Simulation summary

Fr2ZrW3O12 in C2, W vacancy, site 2b at 0 0.48 0.5 by HSE (remark: further charges may be stable) → transition level ε(-/4-) measured from the VBM 2.52 eV, transition level ε(-/4-) measured down from the CBM 1.87 eV, transition level ε(4-/6-) measured from the VBM 2.74 eV, transition level ε(4-/6-) measured down from the CBM 1.64 eV
NaPO₃ in P-1, #2, sodium self-interstitial by HSE (remark: further charges may be stable) → transition level ε(+/0) measured from the VBM 6.54 eV, transition level ε(+/0) measured down from the CBM 0.66 eV
Ga₃AlP₄ in P-43m, #215, hydrogen at an interstitial site by r²SCAN with HSE06 band edges → transition level ε(+/-) measured from the VBM 1.30 eV, transition level ε(+/-) measured down from the CBM 0.99 eV
Ga₂TeSe₂ in I4₁md, #109, antisite selenium on the gallium sublattice by HSE (remark: further charges may be stable) → transition level ε(0/-) measured from the VBM 0.73 eV, transition level ε(0/-) measured down from the CBM 1.79 eV, transition level ε(-/3-) measured from the VBM 1.84 eV, transition level ε(-/3-) measured down from the CBM 0.69 eV
YWN₃ in P2₁/m, #11, niobium at the tungsten position by DD-RSH-CAM (remark: further charges may be stable) → transition level ε(3+/-) measured from the VBM 0.87 eV, transition level ε(3+/-) measured down from the CBM 1.90 eV
CaGa4O7 in C2/c, O vacancy, site 4e at 0 0.46 0.25 by r²SCAN with HSE06 band edges (remark: further charges may be stable) → transition level ε(2+/0) measured from the VBM 2.60 eV, transition level ε(2+/0) measured down from the CBM 1.88 eV
Sr₂BiV₃O₁₁ in P-1, #2, manganese at the vanadium position, site 2i at 0.14 0.11 0.84 by HSE → transition level ε(2+/+) measured from the VBM 0.38 eV, transition level ε(2+/+) measured down from the CBM 3.66 eV, transition level ε(+/0) measured from the VBM 1.04 eV, transition level ε(+/0) measured down from the CBM 3.01 eV, transition level ε(0/-) measured from the VBM 2.46 eV, transition level ε(0/-) measured down from the CBM 1.59 eV
monoclinic ZrO2 in P21/c, Co on Zr's site by r²SCAN with HSE06 band edges → transition level ε(2+/+) measured from the VBM 0.67 eV, transition level ε(2+/+) measured down from the CBM 4.54 eV, transition level ε(+/0) measured from the VBM 0.96 eV, transition level ε(+/0) measured down from the CBM 4.25 eV, transition level ε(0/-) measured from the VBM 1.40 eV, transition level ε(0/-) measured down from the CBM 3.80 eV